- monoclinic Tm2Mo2C3 (001) surface [C2/m], Tm termination above C: DFT (r2SCAN) direction-averaged surface stress (tensile positive) 1.5 N/m
- cubic CaAu3Ga (111) surface [Pa-3], 3 Au termination above 3 Ga: DFT (r2SCAN) direction-averaged surface stress (tensile positive) 0.6 N/m
- rhombohedral Y3Mg2TiS8 (0001) surface [R-3m], half a layer of Ti termination above Mg: DFT (r2SCAN) direction-averaged surface stress (tensile positive) -0.7 N/m
- orthorhombic AgCuNi2F8 (001) surface [Cmmm], half a layer of AgF2 termination above Ni: DFT (r2SCAN) direction-averaged surface stress (tensile positive) 1.4 N/m
- heideite (FeTi2S4), (001) facet, S termination above Ti: DFT (r2SCAN) direction-averaged surface stress (tensile positive) 0.9 N/m
- HgCdSe2 [I-42d], (102) surface, ending in HgCdSe2 over HgCdSe2: r2SCAN+rVV10 direction-averaged surface stress (tensile positive) 0.3 N/m
- orthorhombic YCoSi2 (110) surface [Cmcm], Y termination above Si: DFT (r2SCAN) direction-averaged surface stress (tensile positive) 1.2 N/m
- tetragonal IrGa3 (111) surface [P42/mnm], Ga termination above half a layer of Ga and 2 Ga: DFT (r2SCAN) direction-averaged surface stress (tensile positive) 2.3 N/m
- tetragonal Mn3Co4Si (114) surface [I4/mmm], Mn3Co4Si termination above Mn3Co4Si: DFT (r2SCAN) direction-averaged surface stress (tensile positive) -0.6 N/m
- tetragonal Hf4NiP (101) surface [P4/mcc], 2 Hf termination above NiP: DFT (r2SCAN) direction-averaged surface stress (tensile positive) 2.4 N/m
- monoclinic Y5Al4 (001) surface [C2/m], half a layer of Y termination above Al: DFT (r2SCAN) direction-averaged surface stress (tensile positive) 1.3 N/m
- cubic CeSn3 (111) surface [Pm-3m], CeSn3 termination above CeSn3: DFT (r2SCAN) direction-averaged surface stress (tensile positive) 0.5 N/m